| crystal | symmetry | method | result |
|---|---|---|---|
| Nb12Al3C8 | P63/mcm | DFT (r2SCAN) | volume of the unit cell (Z = 2) 618.2 Å³ |
| Co₃Hf₂Si₄ | P-3m1, #164 | AM05 | volume of the conventional unit cell (Z = 1) 132.4 Å³ |
| PbGe₂I₆ | R-3m, #166 | r2SCAN+rVV10 | volume of the unit cell (hexagonal axes, 27 atoms) 1015 Å³; volume per atom 37.58 Å³ |
| HfF2Cl2 | Cmmm | PET-OMAD-S+D3(BJ) (machine-learned potential) | unit cell volume (Z = 2) 253.7 Å³ |
| Zn₃Al₅Au₄ | P-42m, #111 | PET-OMat-S (machine-learned potential) | volume of the conventional unit cell (Z = 1) 225.1 Å³ |
| Pt2Mo-type Ni₂Mo | - | r2SCAN+rVV10 | unit-cell volume (6 atoms) 71.48 Å³ |
| Ba₂V₃PF₂₄ | R-3, #148 | hybrid DFT (HSE06) | cell volume (hexagonal axes) 3228 Å³; number of atoms in the cell 90; volume per atom 35.87 Å³ |
| SnThAs | P4/nmm, #129 | r2SCAN+rVV10 | unit cell volume (Z = 2) 156.6 Å³ |
| CuTeF6 | Fm-3m | r2SCAN-L | cell volume V (32 atoms) 540.0 Å³ |
| alpha-beryllium oxide | - | SCAN | unit cell volume (4 atoms) 27.25 Å³ |
| VTiO₄ | Cmmm, #65 | PET-OMat-S (machine-learned potential) | unit cell volume (Z = 2) 126.1 Å³; volume per atom 10.51 Å³ |
| wurtzite BP | P63mc | GFN1-xTB (tight binding) | cell volume V (Z = 2) 47.93 Å³; volume per atom 11.98 Å³ |